[r2SCAN with HSE06 band edges] BaTa2O6 in P-31m, O vacancy: transition level above valence band (+2/+1) = 3.67 eV, transition level below conduction band (+2/+1) = 2.26 eV, transition level above valence band (+1/0) = 3.77 eV, transition level below conduction band (+1/0) = 2.16 eV, transition level above valence band (0/-1) = 4.81 eV, transition level below conduction band (0/-1) = 1.12 eV
[r2SCAN+rVV10] francium indium chloride FrIn₃Cl₈ in P-3m1, no. 164: electron effective mass = 0.52 m_e
[DFT (r2SCAN)] InSn4 in Immm: colour CIELAB (L*) = 94, colour CIELAB (a*) = -1, colour CIELAB (b*) = -1, colour CIELAB (C*) = 1
[DFT (r2SCAN)] KLuS2 in R-3m: mean Bader charge (K) = 0.81 e, mean Bader charge (Lu) = 2.00 e, mean Bader charge (S) = -1.41 e
[DFT (r2SCAN)] ScGaO3 in R-3: mean on site force constant (Sc) = 273 N/m, mean on site force constant (Ga) = 254 N/m, mean on site force constant (O) = 208 N/m
[DFT (r2SCAN)] lanthanum palladium germanide LaPdGe in I4₁md, no. 109: lowest optical phonon at the zone centre (negative if imaginary) = 62.80 cm⁻¹
[HSEsol] Ti₂Ni₃ intermetallic in I4/mmm, no. 139: theoretical band gap = 0.00 eV
[r2SCAN+rVV10] Pd(111) on C-terminated W₂C(110) (ζ-Fe2N structure): work of separation = 3.62 J/m², work of adhesion (at most twice the metal's surface energy) = 3.62 J/m², spacing = 1.81 Å